First-principles data

formula & space group & functional & result \\
\hline
Mg3GaN & Pm-3m & DFT (PBEsol) & unit cell volume (5 atoms) 77.42 Å³ \\
K2EuGeSe5 & P21/c & DFT (PBEsol) & unit cell volume (36 atoms) 1015 Å³ \\
BrOTi & No. 59 & PBE+D3 & unit cell volume 106.3 Å³; number of formula units Z 2; volume per atom 17.71 Å³ \\
HfN4Ti2 & No. 63 & r2SCAN meta-GGA & unit cell volume (Z = 4) 287.8 Å³ \\
AsGaSSi & No. 156 & r²SCAN+rVV10 & unit cell volume 89.89 Å³; number of formula units Z 1; volume per atom 22.47 Å³ \\
rock-salt NaCl & Fm-3m & DFT (PBE) & unit cell volume (Z = 4) 183.1 Å³; volume per atom 22.89 Å³ \\
C4H12Br4FeAs & No. 216 & r²SCAN+D3(BJ) & unit cell volume 1334 Å³; number of atoms in the cell 88 \\
KLaO6Ti2 & No. 123 & MACE-MPA-0 (machine-learned potential) & unit cell volume 122.0 Å³; number of atoms in the cell 10 \\